Calculated properties

formula & space group & theory & result \\
\hline
Al₃Pt₄Ca₂ & Cmce & r2SCAN & elastic constant (C44) 48.3 GPa; elastic constant (C55) 67.7 GPa; elastic constant (C66) 24.2 GPa \\
orthoferrite FeEuO₃ & Pnma & r²SCAN+U & elastic constant (C44) 95.3 GPa; elastic constant (C55) 77.5 GPa; elastic constant (C66) 106 GPa \\
Zn₃CaO₄ & Cm & r2SCAN & elastic constant (C11) 161 GPa; elastic constant (C12) 99.1 GPa; elastic constant (C13) 99.7 GPa; elastic constant (C22) 180 GPa; elastic constant (C23) 103 GPa; elastic constant (C33) 167 GPa \\
Sr5Ga5Si & P-6m2 & r2SCAN & elastic constant (C11) 68.1 GPa; elastic constant (C12) 28.0 GPa; elastic constant (C13) 24.1 GPa; elastic constant (C33) 80.9 GPa; elastic constant (C44) 25.3 GPa \\
GaCd₂CuSe₄ & I-42m & r²SCAN+rVV10 & elastic constant (C11) 76.4 GPa; elastic constant (C12) 52.3 GPa; elastic constant (C13) 54.3 GPa; elastic constant (C33) 82.9 GPa; elastic constant (C44) 27.1 GPa; elastic constant (C66) 30.7 GPa \\
ScMgAgF₆ & P-31c & r2SCAN & elastic constant (C11) 111 GPa; elastic constant (C12) 66.7 GPa; elastic constant (C13) 36.2 GPa; elastic constant (C33) 44.0 GPa; elastic constant (C44) 13.4 GPa; elastic constant (C15) 5.2 GPa \\
Fe₄Ba₅S₁₁ & Pmn2₁ & r²SCAN+rVV10 and HSE06 & elastic constant (C44) 22.4 GPa; elastic constant (C55) 17.7 GPa; elastic constant (C66) 10.1 GPa \\
GaCo₃ & I4/mmm & r2SCAN & elastic constant (C11) 200 GPa; elastic constant (C12) 146 GPa; elastic constant (C13) 165 GPa; elastic constant (C33) 195 GPa; elastic constant (C44) 132 GPa; elastic constant (C66) 109 GPa \\
C4H8AgNO3S2 & P21/c & r²SCAN+rVV10 & elastic constant (C11) 20.9 GPa; elastic constant (C12) 9.6 GPa; elastic constant (C13) 11.0 GPa; elastic constant (C22) 23.6 GPa; elastic constant (C23) 11.3 GPa; elastic constant (C33) 32.9 GPa \\
IrCuSrO₆ & C2 & r²SCAN and HSE06 & elastic constant (C44) 27.6 GPa; elastic constant (C55) 38.0 GPa; elastic constant (C66) 33.9 GPa; elastic constant (C15) 13.0 GPa; elastic constant (C25) -20.6 GPa; elastic constant (C35) 2.1 GPa \\
Rh₃Te₈ & R-3 & r²SCAN+rVV10 & elastic constant (C15) 0.8 GPa \\
GdTaO4 & P2/c & r2SCAN & elastic constant (C11) 305 GPa; elastic constant (C12) 99.5 GPa; elastic constant (C13) 129 GPa; elastic constant (C22) 202 GPa; elastic constant (C23) 97.4 GPa; elastic constant (C33) 315 GPa \\
Al₂Zn₂Ag₃ & P-1 & r2SCAN & elastic constant (C45) -0.3 GPa; elastic constant (C46) -0.8 GPa; elastic constant (C56) 1.4 GPa \\
WRhCr₂O₈ & Cmmm & r²SCAN+U & elastic constant (C11) 568 GPa; elastic constant (C12) 30.4 GPa; elastic constant (C13) 154 GPa; elastic constant (C22) 434 GPa; elastic constant (C23) 170 GPa; elastic constant (C33) 424 GPa \\
C₁₀H₈CoN₂O₆V₂ & P-1 & r²SCAN+rVV10 & elastic constant (C44) 9.8 GPa; elastic constant (C55) 31.4 GPa; elastic constant (C66) 6.7 GPa; elastic constant (C14) 0.7 GPa; elastic constant (C15) -16.1 GPa; elastic constant (C16) -6.2 GPa \\
NiCu2 & C2/m & r2SCAN & elastic constant (C11) 280 GPa; elastic constant (C12) 117 GPa; elastic constant (C13) 140 GPa; elastic constant (C22) 282 GPa; elastic constant (C23) 147 GPa; elastic constant (C33) 259 GPa \\